DFT results

6H-Ba₃Ir₂O₉Zn / r2SCAN (remark: without LO-TO splitting) / maximum zone-center phonon frequency (no LO-TO splitting) 737 cm⁻¹
PdSc₈Zn₂ (C2/m, monoclinic) / r2SCAN / molecular-field ordering temperature 81 K / θCW 81 K / spin wave (SW) bandwidth WSW 119 meV
Ca₃In₉Pd₂ (Immm, orthorhombic) / r2SCAN / bare Drude plasma energy 3.93 eV / minimum unscreened plasma energy over polarizations 3.41 eV / lowest plasmon frequency 11.73 eV / −ε1/ε2 at 633 nm 0.29 / solar absorptance αs (opaque) 37 % / luminous transmittance of a 10 nm thick film 21 %
Al₂B₂GaN₅ (Cm, monoclinic), under +3.6% shear between [001] and [010] / r2SCAN / E_strained − E_unstrained 5.899 meV per atom / τ_shear 6.031 GPa
Ag₂Ba₂CaS₄ (C2/m, monoclinic) / r2SCAN+rVV10 / electron effective mass at 21° from the c axis 0.28 m_e / effective mass of electrons along the crystallographic b axis 0.34 m_e / effective mass mn* for electrons 13° away from [101] 0.69 m_e
Zn3Ga2Ge3N8 (P-4), neutral Ge vacancy (site 2 of 2), 32-atom cell, from the pure elements / r2SCAN / formation energy 7.51 eV
AlPS₃Se (P1, triclinic) / r2SCAN / convex hull distance ΔE_hull 20 meV per atom / cohesive energy 3.69 eV/atom / crystal density 2.71 g/cm³
MgCd3Te4 (P-43m), electrons / r2SCAN + spin-orbit coupling / peak relaxation-time-normalized power factor at 900 K with S at least 100 μV K⁻¹ in absolute value 6.9 ×10¹⁰ W/(m K² s)
RhSrZn₂ (R3̄m, rhombohedral) / r2SCAN / formation energy from the elements -0.40 eV/atom
P63mc CdS(10-10) on I4/mmm Ba2PbO4(001) / r2SCAN+rVV10 / work of separation (WoS) 0.860 J/m2 / shortest film–substrate distance 2.19 angstrom / interfacial dipole energy 2.38 eV
CsO₁₂P₄Sm (P2₁/c, monoclinic) / HSE06 (remark: 4f levels left out) / computed VBM–CBM gap 7.59 eV
La₂MgNY (P4/mmm, tetragonal) / r2SCAN+rVV10 / electric field gradient Vzz at La -23.3 ×10²¹ V/m² / quadrupole asymmetry parameter for lanthanum 0.14 / La NQCC (absolute value) 116 MHz / highest-frequency La NQR line 24.8 MHz / electric field gradient Vzz at Y -21.8 ×10²¹ V/m² / quadrupole asymmetry parameter for yttrium 0.00